Computed values

1. ZrSi5N8 (I-4): PET-OMat-S (machine-learned potential) volume of the conventional unit cell 300.8 Å³, number of atoms in the cell 28
2. Pb2RuSnO6 (P4/mmm): CHGNet 0.3.0 (machine-learned potential) volume of the conventional unit cell (Z = 1) 135.4 Å³, volume per atom 13.54 Å³
3. K3DyV2O8 (P-3m1): PBE+U volume of the unit cell 240.8 Å³, number of formula units Z 1, volume per atom 17.20 Å³
4. HfZr3O8 (No. 121): r²SCAN volume of the unit cell (24 atoms) 270.0 Å³
5. MnPtPdNi (Pmmm): GGA-PBEsol volume of the unit cell (4 atoms) 53.15 Å³
6. Hg2AsCl2 (No. 12): r2SCAN+rVV10 unit cell volume 506.2 Å³, number of atoms in the cell 20
7. BSb (No. 42): rev-vdW-DF2 (remark: doubtful) unit cell volume 183.9 Å³, number of atoms in the cell 8
8. PdAuIn2 (No. 71): HSE unit-cell volume 149.4 Å³, number of atoms in the cell 8, volume per atom 18.68 Å³
9. Y5Sn3 (No. 140): PET-MAD-S 1.6 (machine-learned potential) unit cell volume (32 atoms) 893.5 Å³
10. stishovite (SiO2) (No. 136): GGA-PBEsol volume of the conventional unit cell 47.17 Å³, number of atoms in the cell 6
11. Sc2MgO4 (No. 160): rigid-ion Morse (force field) volume of the unit cell (hexagonal axes, 21 atoms) 263.1 Å³
12. diamond (C): optB88-vdW volume of the conventional unit cell 45.67 Å³, number of atoms in the cell 8, volume per atom 5.709 Å³
13. DyMnAl4 (Pmma): GGA-PBE unit cell volume 211.9 Å³, number of atoms in the cell 12, volume per atom 17.66 Å³
14. HfSnO4 (No. 166): MACE-MPA-0 (machine-learned potential) cell volume (hexagonal axes) 394.6 Å³, number of formula units Z 6
15. NaBiS2 (No. 166): PW91 unit cell volume (hexagonal axes) 292.9 Å³, number of atoms in the cell 12, volume per atom 24.41 Å³
16. VTaO4 (No. 115): GGA-PBEsol conventional cell volume (6 atoms) 58.74 Å³
17. KLiTa2Se6 (R3): GGA-PBE unit cell volume (hexagonal axes) 754.7 Å³, number of formula units Z 3
18. CaEuCl4 (No. 65): r2SCAN+rVV10 unit-cell volume (12 atoms) 360.2 Å³
19. BaCoAl4Si2 (No. 123): r²SCAN unit cell volume (8 atoms) 146.5 Å³
20. CuGaSiTe4 (No. 82): HSE cell volume (Z = 2) 406.8 Å³
21. Ca2ZnO3 (Immm): GGA-PBEsol volume of the conventional unit cell (12 atoms) 152.0 Å³
22. TiTaPt2AlCu3 (No. 25): EAM (force field) (remark: doubtful: it relaxed to a cell whose proportions differ from the given one's by over 8%) conventional cell volume (8 atoms) 113.4 Å³
23. ZnSi2S (R3m): r2SCAN+rVV10 cell volume V (hexagonal axes, 12 atoms) 238.0 Å³
24. Al3PS3 (No. 31): r2SCAN+rVV10 unit cell volume (14 atoms) 298.9 Å³